PdCo4Fe5 in P4/mmm by MACE-MPA-0 (machine-learned potential) => C44 122.5 GPa, ν_VRH 0.314, longitudinal sound speed in the polycrystalline material 5.946 km/s, transverse sound velocity v_t of the polycrystalline aggregate 3.096 km/s, Θ_D (elastic) 448.5 K
ZnCoZrSc in P4mm by mBEEF => magnetization M 0.19 Bohr magnetons per atom
(110) GaBa3Sb3 surface in Pnma, Ba termination above Sb, Ba (out of BaSb), Sb (out of BaSb), Ga, Ba, Sb, Ba, Sb, Ba, Sb and Ga, from the bulk band edges by r2SCAN+rVV10 => E_vac − E_VBM 3.22 eV
PSiF7 in P-1 by GW (G0W0 from PBEsol) => theoretical E_gap 7.20 eV
BSe in R-3m, hydrogen at an interstitial site (H_{i}) by r2SCAN+rVV10, against HSE06's band edges (remark: relaxed again to a c axis 13% shorter than its try's) => donor CTL below the CB minimum 1.46 eV, acceptor level above the VBM 1.19 eV, depth of the defect's deepest level from the nearer band edge 1.19 eV, H⁺ interstitial formation energy at the valence band edge 1.67 eV
NiPd5Zn6 in Cmmm by r2SCAN meta-GGA => average atomic basin volume of nickel from Bader analysis 12.7 Å³, average atomic basin volume of palladium from Bader analysis 16.5 Å³, average atomic basin volume of zinc from Bader analysis 11.2 Å³
(100) Sn7Ga surface in P-43m by r2SCAN meta-GGA => specific surface energy 0.68 J m⁻²
BaSi2As2 in P4_2mc, for T = 600 K by r2SCAN+rVV10 => phonon thermal conductivity in the a direction inside one 100 nm grain 0.99 W/mK, phonon thermal conductivity in the b direction inside one 100 nm grain 0.99 W/mK, intragrain lattice thermal conductivity along c for a grain size of 100 nm 0.80 W/mK
TiAs2O7 in C2/c, at 600 K by r2SCAN meta-GGA => Λ_median of heat-carrying phonons 16 nm, median v_g (heat carriers) 3.0 km/s, median heat-carrier lifetime 4.6 ps
a-O0.5714Al0.2857Mg0.1429, chlorine at the oxygen position (Cl_{O}), mean of the individual site values, E_F at the valence band top, Δμ = 0 relative to the Cl2 and O2 molecules by HSE06 hybrid DFT (remark: this method failed its lab check; a learned potential made the glass; the carrier often lies away from the defect) => defect formation energy (q = 0) 5.47 eV, defect formation energy (q = -1) 9.76 eV
Cu (100)–ML InSe interface by r2SCAN+rVV10 => unrelaxed W_sep 0.861 J m⁻², interlayer spacing at the contact 2.283 angstrom, work function Φ of the contact 4.627 eV
MnCoGe in P63/mmc by DFT-LDA => formation energy from the elements -0.20 eV per atom